Computed values

When Ge2Te3Se (No. 8) is calculated with rVV10, the unit cell volume is 395.9 Å³ and the number of atoms in the cell is 12.

We ran GGA-PBE on NiCo3Si8 (Cmmm) and found that its unit cell volume is 309.4 Å³ and its number of formula units Z is 2.

We ran r²SCAN on CuTeF6 (No. 225) and found that its unit cell volume (32 atoms) is 536.7 Å³.

We ran GGA-PBEsol on LiPtAl2 (No. 225) and found that its unit cell volume (16 atoms) is 220.0 Å³.

When YSi3 (No. 63) is calculated with r²SCAN, the unit cell volume is 304.6 Å³, the number of formula units Z is 4 and the volume per atom is 19.04 Å³.

We ran r2SCAN+rVV10 on PbHfO3 (No. 161) and found that its unit cell volume (hexagonal axes, Z = 6) is 420.5 Å³.

When LiLuPtSn (F-43m) is calculated with HSE06, the unit cell volume is 289.5 Å³ and the number of atoms in the cell is 16.

We ran PET-OMat-S (machine-learned potential) on Li2HfBr2I4 (No. 12) and found that its unit cell volume (18 atoms) is 703.6 Å³.

When CaAuBi (No. 129) is calculated with OFR2, the unit cell volume is 158.4 Å³ and the number of atoms in the cell is 6.

When Mg3Y2Cu (P63/mmc) is calculated with GGA-PBEsol, the unit cell volume is 271.0 Å³ and the number of atoms in the cell is 12.

We ran GGA-PBEsol on zinc-blende AlP (F-43m) and found that its unit cell volume is 163.4 Å³ and its number of formula units Z is 4.

We ran PET-OMat-S (machine-learned potential) on TaVCSi (No. 160) and found that its unit cell volume (hexagonal axes) is 154.7 Å³ and its number of formula units Z is 3.

When TiNiBe2 (R-3m) is calculated with r²SCAN, the unit cell volume (hexagonal axes) is 387.4 Å³ and the number of formula units Z is 9.

We ran r²SCAN on LiTiNO (Pmmn) and found that its unit cell volume is 72.70 Å³ and its number of formula units Z is 2.

We ran r²SCAN on Fr2ZnGe (No. 63) and found that its unit cell volume is 653.4 Å³ and its number of atoms in the cell is 16.

We ran AM05 on SrFeF6 (No. 148) (remark: doubtful) and found that its unit cell volume (hexagonal axes) is 339.8 Å³ and its number of atoms in the cell is 24.